{"compound": "wurtzite-derived Mg₂PN₃", "method": "r²SCAN", "electronic permittivity by r2SCAN": 3.97}